Simulation summary

With r2SCAN+rVV10, we obtain for orthorhombic SnLa3Te2 in Immm a C11 of 95.3 GPa, a C12 of 13.2 GPa, a C13 of 58.7 GPa, a C22 of 147 GPa, a C23 of 12.9 GPa and a C33 of 91.4 GPa.

With DFT (r2SCAN), we obtain for tetragonal SnGaNi2La in P4/nmm a N(E_F) including spin-orbit coupling of 0.84 per eV per atom.

Calculations on rhombohedral SnIn4BiS8 in R3m with r2SCAN+rVV10 (remark: elastically unstable) yield a D_calc of 4.86 g/cc.

Calculations on trigonal SnTlCsBr6 in P312 with r2SCAN+rVV10 yield a hull distance of 123 meV per atom, an atomization energy per atom of 2.78 eV/atom, a D_calc of 4.11 g/cc and an energy of formation including the spin-orbit interaction of -1.032 eV/atom.

Calculations on Y2Ag2Ga3 in C2/m with DFT (PBEsol) yield an electronic density of states near the Fermi level (within about 0.4 eV) of 0.471 states/eV per atom, an isotropic shear modulus μ (Hill approximation) of 44.38 GPa, an E_VRH of 114.0 GPa, a Poisson's ratio from the Hill-averaged bulk and shear moduli of 0.285, a polycrystalline P-wave velocity of 4.490 km s⁻¹ and a transverse elastic wave velocity in the polycrystal of 2.463 km s⁻¹.

Calculations on orthorhombic AlScPb2Se5 in Cmc21 with r2SCAN+rVV10 yield a first-neighbor distance r(Al–Se) of 2.34 Å, a first-neighbor distance r(Sc–Se) of 2.66 Å and a first-neighbor distance r(Pb–Se) of 2.89 Å.

Calculations on rhombohedral Ga2Pt3S2 in R-3m with DFT (r2SCAN) yield an ε_2 at 0.5 eV excluding the intraband (Drude) term of 89, an ε_2 at 0.75 eV excluding the intraband (Drude) term of 36, an ε_2 at 1 eV excluding the intraband (Drude) term of 19, an ε_2 at 1.25 eV excluding the intraband (Drude) term of 17, an ε_2 at 1.5 eV excluding the intraband (Drude) term of 19 and an ε_2 at 2 eV excluding the intraband (Drude) term of 13.

With vdW-DF-cx, we obtain for a tetragonal RhFe2Zr3(101) slab in P4/mmm (12.0 Å thick film) (remark: doubtful: it includes the strain energy of another functional's geometry) a surface energy σ of 2.74 J m⁻².

Calculations on monoclinic Cd2Si2AsP3 in C2 with DFT (r2SCAN) yield a maximum phonon frequency of 497 cm^-1, a frequency of the uppermost LO branch as q → 0 of 497 cm^-1, an average phonon frequency of 246 cm^-1, an equivalent Debye temperature for the first phonon frequency moment of 473 K, a largest phonon band gap of 64 cm^-1 and a zero-point energy of 45.8 meV per atom.

Calculations on cubic SnCr4S8 in F-43m (evaluated at temperature T = 300 K) with DFT (r2SCAN) yield a lattice contribution to the thermal conductivity of 14 W/mK, a κ_L (isotopically pure) of 15 W/mK, a lattice thermal conductivity including grain-boundary scattering (100 nm grains) of 6.1 W/mK, a lattice contribution to the thermal diffusivity of 7.7 mm²/s, a heat capacity at constant volume (C_v) of 1.86 MJ/(m³ K) and a specific-heat-weighted anharmonic phonon linewidth in percent of frequency of 0.54.

Calculations on C10H12CoNO7P in P-1 with r2SCAN+rVV10 yield a formation energy per atom of -0.62 eV/atom.

Calculations on tetragonal Al5PtY in P4/mmm with DFT (r2SCAN) yield a modulus of rigidity (G) of 68.2 GPa, an elastic modulus of 167 GPa, a lateral contraction ratio ν of 0.23, a D_calc of 5.45 g/cc, a bulk modulus −V(∂P/∂V) of 102 GPa and a universal anisotropy index (5G_V/G_R + K_V/K_R − 6) of 0.20.

With DFT (r2SCAN), we obtain for rhombohedral SnCu4P10 in R3m (remark: signs depend on the cell's orientation) a SHG coefficient d22 of 115 pm/V, a SHG coefficient d33 of 60.0 pm/V and a SHG coefficient d31 of 43.8 pm/V.

With DFT (r2SCAN), we obtain for Pd13Cu2 in P-1 a modulus of rigidity (G) of 54.1 GPa, an elastic modulus of 148 GPa, a lateral contraction ratio ν of 0.36, a D_calc of 11.5 g/cc, a bulk modulus −V(∂P/∂V) of 181 GPa and a universal anisotropy index (5G_V/G_R + K_V/K_R − 6) of 1.0.

Calculations on Al–Hf–W–O glass (16 at.% Al, 12.3 at.% Hf, 5.8 at.% W and 65.9 at.% O) with r2SCAN+rVV10 (remark: a learned potential made the glass) yield a high-frequency dielectric constant ε_∞ of 3.65 and an ε_s of 13.8.

Calculations on triclinic ZnLi2Br2I2 in P1 with hybrid DFT (HSE06) yield a unit-cell parameter a of 5.961 Å, a b-axis lattice constant of 6.063 Å, a lattice constant c of 7.401 Å, a D_calc of 3.664 g/cc, an average distance from each atom to its closest neighbor of 2.526 Å and a min. Br–1NN distance of 2.456 Å.

With DFT (r2SCAN), we obtain for hexagonal scandium oxysulfide in P63/mmc a scandium 3d occupation number per atom of 1.3, an occupied Sc 3d band centre relative to the VBM of -3.57 eV, an oxygen 2p occupation number per atom of 4.9, an occupied O 2p band centre relative to the VBM of -3.69 eV, a sulfur 3p occupation number per atom of 4.9 and an occupied S 3p band centre relative to the VBM of -2.12 eV.

Calculations on orthorhombic Zn3Mg8Ba3 in Immm with DFT (r2SCAN) yield a ρλ along the worst axis of 25.8 ×10⁻¹⁶ Ω m².

Calculations on tetragonal IrV2Si2 in P4/mbm with DFT (r2SCAN) yield an ε_2 at 0.5 eV excluding the intraband (Drude) term of 22, an ε_2 at 0.75 eV excluding the intraband (Drude) term of 14, an ε_2 at 1 eV excluding the intraband (Drude) term of 18, an ε_2 at 1.25 eV excluding the intraband (Drude) term of 23, an ε_2 at 1.5 eV excluding the intraband (Drude) term of 26 and an ε_2 at 2 eV excluding the intraband (Drude) term of 25.

Calculations on an oxygen vacancy in tetragonal strontium magnesium molybdate in I4/m (reduced coordinates (0, 0, 0.26), position 4e) with r2SCAN with HSE06 band edges (remark: further charges may be stable) yield a (1+/2+) thermodynamic transition level above the valence band edge of 2.61 eV and a (1+/2+) thermodynamic transition level below the conduction band edge of 0.93 eV.

With DFT (r2SCAN), we obtain for orthorhombic Ga2Li2GeS6 in Fdd2 (remark: signs depend on the cell's orientation) a SHG coefficient d31 of 9.34 pm/V, a SHG coefficient d32 of -3.77 pm/V and a SHG coefficient d33 of -2.19 pm/V.

With DFT (r2SCAN), we obtain for Y3BiO3 in C2/m an O a-axis RMS displacement at 298 K of 0.088 Å, an rms displacement of O along the b axis at 298 K of 0.079 Å and a root-mean-square displacement of oxygen along the c axis at 298 K of 0.102 Å.

In the lab, SnO (P4/nmm) shows a smallest direct gap of 2.27 eV and a band gap of 0.7 eV (indirect, optical absorption). Calculations on orthorhombic tin monoxide in Cmce with GW (G0W0 from r2SCAN) yield a theoretical minimum vertical gap between the valence and conduction bands of 2.74 eV, a QP weight at the VBM of 0.76, a quasiparticle renormalization factor Z at the CBM of 0.80, a theoretical E_g (with SOC) of 2.33 eV and a theoretical min. direct gap (incl. SOC) of 2.72 eV.

With r2SCAN+rVV10, we obtain for triclinic C9H23N3Si in P-1 a nitrogen 2p occupation number per atom of 3.4, an occupied N 2p band centre relative to the VBM of -3.77 eV, a hydrogen 1s occupation number per atom of 0.7, an occupied H 1s band centre relative to the VBM of -5.17 eV, a silicon 3p occupation number per atom of 1.5 and an occupied Si 3p band centre relative to the VBM of -3.21 eV.